Simulation summary

hybrid DFT (HSE06) gives Ca₂YSe₃ in C2/m, monoclinic a density of states within about 0.4 eV of the Fermi level of 0.271 states/eV per atom.